Simulation summary

| Formula | Symmetry | Case | Functional | Remark | Result |
|---|---|---|---|---|---|
| zirconium iron germanide (ZrFe5Ge) | P63/mmc | - | r²SCAN | - | heat of formation 0.1 eV per atom |
| Mg2CdCl6 | C2/m | - | HSE06+D3 | - | theoretical minimum vertical gap between the valence and conduction bands 5.90 eV; mass density 3.06 g/cm^3; ΔE vs. competing phases 7 meV/atom |
| Heusler AlHfCu2 | Fm-3m | - | r²SCAN | - | shear modulus 58.6 GPa; elastic modulus 155 GPa; ν 0.33; mass density 9.45 g/cm^3; bulk modulus under hydrostatic loading 149 GPa; universal anisotropy index A^U 0.78 |
| intermetallic Y3Ni2RhIn3 | P-62m | - | r²SCAN | - | imaginary part of the dielectric constant due to interband transitions at 0.5 eV 60; imaginary part of the dielectric constant due to interband transitions at 0.75 eV 46; imaginary part of the dielectric constant due to interband transitions at 1 eV 27; imaginary part of the dielectric constant due to interband transitions at 1.25 eV 20; imaginary part of the dielectric constant due to interband transitions at 1.5 eV 17; imaginary part of the dielectric constant due to interband transitions at 2 eV 15 |
| Au3GeP7 | P21/m | - | r²SCAN | - | free-carrier plasma frequency 1.14 eV; root mean square (RMS) electron velocity on the Fermi surface 3.48 ×10⁵ m/s; interconnect figure of merit ρλ 143 ×10⁻¹⁶ Ω m²; plasma frequency along the direction where it is lowest 0.77 eV; ω_p,max 1.33 eV; resistivity × MFP along the best axis 98.5 ×10⁻¹⁶ Ω m² |
| calcium copper fluoride (CaCuF4) | I4/mcm | at 300 K | r²SCAN | - | frequency at which the normalised accumulated lattice thermal conductivity for 100 nm crystallites reaches 50% 78 cm⁻¹; frequency at which the normalised accumulated lattice thermal conductivity for 100 nm crystallites reaches 90% 250 cm⁻¹ |
| Rb2LiPO4 | Cmc21 | holes | r²SCAN + SOC | The holes are so heavy that they may hop rather than move in bands, which the calculation assumes | S (300 K, doping 1e+18 cm⁻³) 752 μV/K; S (300 K, doping 1e+19 cm⁻³) 554 μV/K; S (300 K, doping 1e+20 cm⁻³) 356 μV/K; S (300 K, doping 1e+21 cm⁻³) 162 μV/K |
| platinum(IV) fluoride (PtF4) | Fdd2 | - | r²SCAN + SOC | The undoped crystal's own electrons and holes change the coefficient by 10 μV/K or more up to 10¹⁸ per cm³ at 900 K, and the second set's often at heavier doping and lower temperature too. Those values hang on the gap, and on giving electrons and holes the same relaxation time. r2SCAN usually makes a gap too narrow. HSE06 gives these bands a gap of 3.33 eV; The holes are so heavy that they may hop rather than move in bands, which the calculation assumes | Seebeck coefficient at zero doping and 900 K with 1/τ(E) ∝ DOS(E) -516 μV/K |